## cubic CaTiF6 (Fm-3m, No. 225), +2% uniaxial strain along [110], other dimensions held
N12 results
mean clamped-ion dielectric constant: 2.067
n_avg (long-wavelength limit, mean over directions): 1.438

## hexagonal MgIn5 (P-6m2, No. 187)
DFT-r2SCAN results
number of electrons in occupied 5s states per In atom: 1.4
DOS-weighted average of E − E_F over occupied In 5s states: -4.55 eV
number of electrons in occupied 5p states per In atom: 1.8
DOS-weighted average of E − E_F over occupied In 5p states: -3.48 eV

## PdF4 (Fdd2), at 600 K
DFT-r2SCAN results
frequency at which the normalised accumulated lattice thermal conductivity for 100 nm crystallites reaches 50%: 56 cm⁻¹
frequency at which the normalised accumulated lattice thermal conductivity for 100 nm crystallites reaches 90%: 171 cm⁻¹

## monoclinic Na3ZnF6 (P21/c, No. 14)
DFT-r2SCAN results
energy separation between the spin-up and spin-down valence band maxima: 0.40 eV
opposite-spin conduction band edge above the CBM: 6.62 eV